First-principles data

[r²SCAN] Mg3CdS4 (P-43m): unit cell volume = 186.6 Å³, number of atoms in the cell = 8
[r2SCAN+U] α-sodium manganese dioxide (#12): unit cell volume (Z = 2) = 86.32 Å³
[DFT-LDA] CuSnO2 (#99) (remark: doubtful: it relaxed to a cell whose proportions differ from the given one's by over 8%): unit cell volume = 54.39 Å³, number of formula units Z = 1
[r²SCAN] Sc3Cu4Si2 (#189): unit cell volume = 138.6 Å³, number of atoms in the cell = 9
[HSE] CaLaGaSiN4 (#82): unit cell volume = 209.9 Å³, number of formula units Z = 2, volume per atom = 13.12 Å³
[r²SCAN] Ce4O5 (I4/m): unit cell volume = 310.7 Å³, number of formula units Z = 2
[GGA-PBE] barium titanium selenide (#194): unit cell volume = 262.8 Å³, number of formula units Z = 2
[r²SCAN] Zr4RhAg (Cmmm): unit cell volume = 242.2 Å³, number of atoms in the cell = 12
[GGA-PBEsol] SnGe3Se4 (#6): unit cell volume = 185.9 Å³, number of formula units Z = 1
[GGA-PBEsol] Ca2SnPtO6 (#12): unit cell volume = 235.4 Å³, number of formula units Z = 2
[N12] Au3Sn2Pb (#155): unit cell volume (hexagonal axes, 36 atoms) = 856.4 Å³
[r²SCAN] SnGePb6 (#111): unit cell volume = 308.3 Å³, number of formula units Z = 1
[r2SCAN+SOC] CuIn2BiSe2 (#119): unit cell volume (Z = 2) = 347.0 Å³
[PET-OMAD-S (machine-learned potential)] HfWO4 (#65): unit cell volume = 141.8 Å³, number of atoms in the cell = 12
[r²SCAN] cadmium thiogallate (#5): unit cell volume = 319.4 Å³, number of formula units Z = 2
[r²SCAN] La23TcO24(O2)12 (Pm): unit cell volume = 1107 Å³, number of atoms in the cell = 72, volume per atom = 15.38 Å³
[r2SCAN+D3(BJ)] In3Al3S2Te4 (#8): unit cell volume (24 atoms) = 747.3 Å³
[r²SCAN] Ba2NiAs2 (#14): unit cell volume (Z = 4) = 591.2 Å³
[r2SCAN+rVV10] BeFe2Se4 (#82): unit cell volume = 302.4 Å³, number of formula units Z = 2, volume per atom = 21.60 Å³
[r²SCAN] LiMgIrH6 (#163): unit cell volume (18 atoms) = 209.5 Å³
[r²SCAN] V3Te4 (P63/m): unit cell volume (14 atoms) = 328.8 Å³, volume per atom = 23.48 Å³
[HSE] BaCdO2 (#62): unit cell volume (16 atoms) = 271.2 Å³
[r²SCAN] Mg4Pt4Si3 (C2/c): unit cell volume = 739.6 Å³, number of atoms in the cell = 44
[BEEF-vdW] HgGeSb2 (#166): unit cell volume (hexagonal axes, 12 atoms) = 326.8 Å³
[PET-OMat-S (machine-learned potential)] Nb5C6 (#193): unit cell volume (Z = 2) = 268.1 Å³
[WC] hcp aluminum: unit cell volume (2 atoms) = 32.80 Å³
[r²SCAN] KRhS2 (#166): unit cell volume (hexagonal axes, 12 atoms) = 282.6 Å³
[GGA-PBE] potassium tetrachloropalladate(II) (#123): unit cell volume = 216.7 Å³, number of atoms in the cell = 7, volume per atom = 30.96 Å³
[GGA-PBEsol] Fe3Co5Pd2 (P3m1): unit cell volume (10 atoms) = 116.6 Å³
[r²SCAN] Zr5Al2C3 (#166): unit cell volume (hexagonal axes, 30 atoms) = 497.0 Å³
[revPBE] B2 CaCd (Pm-3m): unit cell volume (Z = 1) = 59.28 Å³, volume per atom = 29.64 Å³
[GGA-PBE] Ga6PAs5 (P3m1): unit cell volume = 278.7 Å³, number of formula units Z = 1